Simulation summary

[rev-vdW-DF2] orthorhombic Pt2Nb [Immm]: wavenumber of the lowest-lying optical phonon at the Brillouin zone centre (negative if imaginary) = 106.4 1/cm
[r2SCAN] KNa2ZnH5 [Immm], -0.5% biaxial strain in the (001) plane: wavenumber of the lowest-lying optical phonon at the Brillouin zone centre (negative if imaginary) = 83.64 1/cm, mean electronic dielectric constant ε_∞ = 3.820, polarization-averaged long-wavelength refractive index = 1.954
[PBEsol+D3] rhombohedral AgCa2LiBr6 [R3], +4.5% uniaxial strain along [1-100]: wavenumber of the lowest-lying optical phonon at the Brillouin zone centre (negative if imaginary) = 41.56 1/cm
[PET-MAD-S 1.6 (machine-learned potential)] ScLiGa2 [R-3m]: wavenumber of the lowest-lying optical phonon at the Brillouin zone centre (negative if imaginary) = 153.4 1/cm
[Stillinger-Weber (force field)] rhombohedral Zn3Hg2Se4Te [R3m], +0.5% biaxial strain in the (0001) plane: wavenumber of the lowest-lying optical phonon at the Brillouin zone centre (negative if imaginary) = 30.93 1/cm
[LDA] cubic CuNiTe [F-43m], -3% biaxial strain in the (001) plane: wavenumber of the lowest-lying optical phonon at the Brillouin zone centre (negative if imaginary) = 108.8 1/cm
[r2SCAN] cubic OsCeNaH6 [F-43m], at 8 GPa: wavenumber of the lowest-lying optical phonon at the Brillouin zone centre (negative if imaginary) = 157.3 1/cm
[r2SCAN+rVV10] trigonal PtHfSSe3 [P3m1], at 1.5 GPa: wavenumber of the lowest-lying optical phonon at the Brillouin zone centre (negative if imaginary) = 28.85 1/cm
[PBEsol+D3(BJ)+SOC] rhombohedral Al3InP2Sb2 [R3m]: wavenumber of the lowest-lying optical phonon at the Brillouin zone centre (negative if imaginary) = 37.26 1/cm
[MACE-MPA-0 (machine-learned potential)] cubic AlCa3O [Pm-3m]: wavenumber of the lowest-lying optical phonon at the Brillouin zone centre (negative if imaginary) = 124.7 1/cm
[PBEsol] tetragonal Al2GaIn2P5 [I-4m2], +1.5% shear strain between [110] and [001]: wavenumber of the lowest-lying optical phonon at the Brillouin zone centre (negative if imaginary) = 58.20 1/cm, mean electronic dielectric constant ε_∞ = 9.824, polarization-averaged long-wavelength refractive index = 3.134
[PBEsol] rhombohedral Au2Mo3V3 [R32], on the lattice of V3Mo3Ni2: wavenumber of the lowest-lying optical phonon at the Brillouin zone centre (negative if imaginary) = 108.2 1/cm
[PBEsol] Nb8Re [I4/mmm]: wavenumber of the lowest-lying optical phonon at the Brillouin zone centre (negative if imaginary) = 107.0 1/cm
[HSE06] Au3InSb [P-6m2]: wavenumber of the lowest-lying optical phonon at the Brillouin zone centre (negative if imaginary) = -43.98 1/cm
[MEAM (force field)] PdCu2 [C2/m], +2.4% uniaxial strain along [100]: wavenumber of the lowest-lying optical phonon at the Brillouin zone centre (negative if imaginary) = 108.1 1/cm
[PBEsol] monoclinic Ag5Ba2AsSe5S [Cm]: wavenumber of the lowest-lying optical phonon at the Brillouin zone centre (negative if imaginary) = -129.0 1/cm
[MACE-MPA-0 (machine-learned potential)] Zr2Hf2CoIrSi4 [C222]: wavenumber of the lowest-lying optical phonon at the Brillouin zone centre (negative if imaginary) = 56.40 1/cm
[r2SCAN] tetragonal PdNiTi4 [P4/mmm]: wavenumber of the lowest-lying optical phonon at the Brillouin zone centre (negative if imaginary) = 110.2 1/cm
[Stillinger-Weber (force field)] orthorhombic Zn2HgSSe2 [Imm2]: wavenumber of the lowest-lying optical phonon at the Brillouin zone centre (negative if imaginary) = 67.61 1/cm
[rVV10] trigonal WVSe2Te2 [P3m1], on the lattice of TaWSe2Te2: wavenumber of the lowest-lying optical phonon at the Brillouin zone centre (negative if imaginary) = 17.73 1/cm
[PBEsol] Re5Ga [Cmmm]: wavenumber of the lowest-lying optical phonon at the Brillouin zone centre (negative if imaginary) = 76.22 1/cm
[PET-OMat-S (machine-learned potential)] cubic Zn4MoZr [F-43m]: wavenumber of the lowest-lying optical phonon at the Brillouin zone centre (negative if imaginary) = 79.90 1/cm
[rVV10] rhombohedral NiIrNa2 [R3m]: wavenumber of the lowest-lying optical phonon at the Brillouin zone centre (negative if imaginary) = 134.2 1/cm
[PET-OMat-S (machine-learned potential)] rhombohedral BiRbTe2 [R-3m]: wavenumber of the lowest-lying optical phonon at the Brillouin zone centre (negative if imaginary) = 50.92 1/cm
[PBEsol] ilmenite-type SnZnO3: wavenumber of the lowest-lying optical phonon at the Brillouin zone centre (negative if imaginary) = 113.2 1/cm, mean electronic dielectric constant ε_∞ = 4.854, polarization-averaged long-wavelength refractive index = 2.203, double refraction (n_e − n_o) = -0.072
[HSE06] Ti2N [R-3m], on the lattice of Mo2N: wavenumber of the lowest-lying optical phonon at the Brillouin zone centre (negative if imaginary) = 183.0 1/cm
[rev-vdW-DF2] Al [Cmcm]: wavenumber of the lowest-lying optical phonon at the Brillouin zone centre (negative if imaginary) = 131.9 1/cm
[MACE-MPA-0 (machine-learned potential)] ZrNi4Sn [F-43m]: wavenumber of the lowest-lying optical phonon at the Brillouin zone centre (negative if imaginary) = 60.26 1/cm
[MACE-MPA-0 (machine-learned potential)] orthorhombic Au3Ti [Pmmn]: wavenumber of the lowest-lying optical phonon at the Brillouin zone centre (negative if imaginary) = 59.01 1/cm
[r2SCAN] chalcopyrite CdGeAs2: wavenumber of the lowest-lying optical phonon at the Brillouin zone centre (negative if imaginary) = 46.64 1/cm
[HSE06] cubic Cu2Se [Pn-3m]: wavenumber of the lowest-lying optical phonon at the Brillouin zone centre (negative if imaginary) = 31.89 1/cm
[PBEsol] MgSc3O [Pm-3m], +3% shear strain between [110] and [001]: wavenumber of the lowest-lying optical phonon at the Brillouin zone centre (negative if imaginary) = 196.9 1/cm